PET-MAD-S 1.6 (machine-learned potential) gives La4CrWO12 (No. 38) a unit cell volume of 581.0 Å³ and a number of formula units Z of 2.
revTPSS gives IrPt (No. 65) a unit cell volume of 59.24 Å³, a number of formula units Z of 2 and a volume per atom of 14.81 Å³.
DFT-PBEsol gives 2H-CuAlO2 (P63/mmc) a volume of the unit cell (8 atoms) of 79.24 Å³ and a volume per atom of 9.905 Å³.
DFT-r2SCAN predicts that Y5AgSe8 (No. 12) has a cell volume V (Z = 2) of 768.3 Å³.
PET-MAD-S 1.6 (machine-learned potential) predicts that Al4C2Si (No. 160) has a unit cell volume (hexagonal axes) of 287.5 Å³, a number of formula units Z of 3 and a volume per atom of 13.69 Å³.
DFT-r2SCAN gives LaNi3Zn2 (No. 191) a volume of the unit cell of 91.38 Å³ and a number of atoms in the cell of 6.
SevenNet-0 (machine-learned potential) predicts that TiVO3 (No. 148) (remark: not the ground state) has a unit cell volume (hexagonal axes, 30 atoms) of 327.8 Å³ and a volume per atom of 10.93 Å³.
rev-vdW-DF2 predicts that 2H-SnS2 (P-3m1) has a unit cell volume of 69.30 Å³ and a number of atoms in the cell of 3.
DFT-r2SCAN predicts that Pd4Cu2Ag (No. 166) has a volume of the unit cell (hexagonal axes, 21 atoms) of 301.8 Å³.
WC gives CdInS2Cl (No. 10) a conventional cell volume of 117.6 Å³ and a number of formula units Z of 1.
DFT-r2SCAN gives Sc3PdCu (No. 129) a volume of the conventional unit cell (Z = 2) of 189.7 Å³ and a volume per atom of 18.97 Å³.
DFT-r2SCAN predicts that Ta5Si8 (No. 127) has a volume of the unit cell of 407.4 Å³ and a number of atoms in the cell of 26.
DFT-r2SCAN gives Sc4Pt3Ga (No. 229) a cell volume V (Z = 2) of 286.6 Å³.
DFT-PBEsol gives GaAlB3N5 (No. 160) a unit-cell volume (hexagonal axes) of 234.7 Å³ and a number of atoms in the cell of 30.
DFT-PBEsol gives Ca4PbTeSe4 (I4/m) a unit cell volume of 544.1 Å³, a number of atoms in the cell of 20 and a volume per atom of 27.20 Å³.
EAM (force field) gives silver (No. 12) a unit-cell volume of 34.20 Å³ and a number of atoms in the cell of 2.
DFT (LDA) gives Cu2InAlO4 (C2/m) a cell volume V of 184.8 Å³, a number of atoms in the cell of 16 and a volume per atom of 11.55 Å³.
HSEsol+SOC predicts that tetragonal scheelite BiVO4 (I41/a) has a unit cell volume (Z = 4) of 296.0 Å³ and a volume per atom of 12.33 Å³.
DFT-HSE06 gives Au3SbSe4 (No. 215) a cell volume V of 188.4 Å³ and a number of atoms in the cell of 8.
DFT-r2SCAN gives Ti2Ir6B (No. 225) a unit cell volume of 492.5 Å³ and a number of formula units Z of 4.
DFT-r2SCAN gives calcium pyrotantalate (No. 12) a conventional cell volume of 352.5 Å³ and a number of formula units Z of 2.
HSE06+D3(BJ) predicts that In2BiSbSe4Te2 (No. 8) has a unit cell volume of 538.5 Å³ and a number of formula units Z of 2.
DFT-r2SCAN predicts that CaPd3Ti4O12 (No. 204) has a cell volume V (Z = 2) of 420.8 Å³.
r2SCAN+rVV10 gives sodium ditungstate (No. 36) a volume of the unit cell (44 atoms) of 543.4 Å³.